DFT results

r2SCAN gives Mn₁₀Ge₃Si₃ (P6̄2m) a unit cell volume of 212.5 Å³ and a number of formula units Z of 1. PBE+U gives Cs₂AgScCl₆ (P3̄m1) a unit-cell volume of 319.4 Å³ and a number of atoms in the cell of 10. PBE predicts that Li₄NH (I4₁/a) has a cell volume (24 atoms) of 231.5 Å³. HSE06 gives Ge3Si2C3 (Fmm2) a unit cell volume (Z = 4) of 425.6 Å³. r2SCAN gives Ti₂MoAl (P4/mmm) a unit-cell volume of 64.18 Å³ and a number of atoms in the cell of 4. PBEsol predicts that CuO (P4₂/mmc) has a cell volume of 42.85 Å³ and a number of formula units Z of 2. LDA gives MgHfRuAu (F4̄3m) a cell volume of 259.9 Å³ and a number of atoms in the cell of 16. HSE06 predicts that Ta3Mn3Ir3Al2Tl (Imm2) has a unit-cell volume (Z = 2) of 350.4 Å³ and a volume per atom of 14.60 Å³. MACE-MPA-0 (machine-learned potential) gives IrAl (Pm) a cell volume V of 115.3 Å³ and a number of formula units Z of 4. PBEsol predicts that In2Se (P63/mmc) has a volume of the conventional unit cell (Z = 2) of 160.6 Å³ and a volume per atom of 26.77 Å³. PBEsol gives Sn₂Si₃Ge (P2₁) a volume of the unit cell (12 atoms) of 262.8 Å³. r2SCAN+rVV10 predicts that C₉H₁₄Cl₂OTi (P2₁) has a cell volume (54 atoms) of 529.2 Å³ and a volume per atom of 9.800 Å³. PBE gives Nb₂TiCrN₄ (P2/m) a cell volume of 80.21 Å³, a number of atoms in the cell of 8 and a volume per atom of 10.03 Å³. MEAM (force field) gives Fe₃Co₂Ni₇ (C2) a cell volume of 270.0 Å³, a number of formula units Z of 2 and a volume per atom of 11.25 Å³. rigid-ion Morse (force field) gives LiCuO (I4/mmm) a cell volume of 284.2 Å³ and a number of atoms in the cell of 24. r2SCAN predicts that K₃OsH₇ (Fmm2) has a cell volume V (44 atoms) of 599.7 Å³. r2SCAN+D3(BJ)-ATM gives Y3CuS6 (P-1) a cell volume of 218.7 Å³, a number of formula units Z of 1 and a volume per atom of 21.87 Å³. r2SCAN+rVV10 gives SiSb2Te4 (R-3m) a volume of the conventional unit cell (hexagonal axes, Z = 3) of 637.9 Å³ and a volume per atom of 30.38 Å³. r2SCAN gives MnIn2Cr2S6 (C2/m) a conventional cell volume of 429.0 Å³, a number of formula units Z of 2 and a volume per atom of 19.50 Å³. r2SCAN predicts that BaCuZnAl (R3m) has a cell volume V (hexagonal axes) of 288.1 Å³ and a number of formula units Z of 3. r2SCAN+rVV10 predicts that K₂SbAs₃Te₂ (P1̄) has a volume of the conventional unit cell of 525.4 Å³ and a number of atoms in the cell of 16. r2SCAN gives delafossite CuTaN₂ (R3̄m) a conventional cell volume (hexagonal axes) of 148.4 Å³, a number of atoms in the cell of 12 and a volume per atom of 12.37 Å³. r2SCAN+rVV10 predicts that YScH₂Cl₄ (P6̄m2) has a cell volume V (8 atoms) of 145.2 Å³ and a volume per atom of 18.15 Å³. r2SCAN predicts that Ti₄Fe₃Ir (P4/mmm) (remark: doubtful) has a unit cell volume of 108.8 Å³ and a number of formula units Z of 1. PBE gives B1 KF a cell volume of 157.9 Å³ and a number of atoms in the cell of 8. rev-vdW-DF2 gives NaTaS₃ (Cmcm) a unit cell volume (Z = 4) of 387.2 Å³. r2SCAN predicts that Sc₂(SeO₃)₃ (P6₃/m) has a cell volume (Z = 2) of 445.5 Å³. SCAN+rVV10 predicts that HgSiSe (Pmn2₁) has a conventional cell volume of 144.6 Å³ and a number of formula units Z of 2. LDA gives ZrAgGa (P6̄2m) a volume of the conventional unit cell of 158.8 Å³ and a number of formula units Z of 3. r2SCAN gives YPdPtAg (Pmmm) a unit cell volume (4 atoms) of 71.64 Å³ and a volume per atom of 17.91 Å³. PBE predicts that Ba₂BiAs₂ (Fmmm) has a unit cell volume (Z = 8) of 1386 Å³ and a volume per atom of 34.66 Å³. r2SCAN predicts that Au₃P₃H₄ (C2/c) has a cell volume (40 atoms) of 892.8 Å³ and a volume per atom of 22.32 Å³.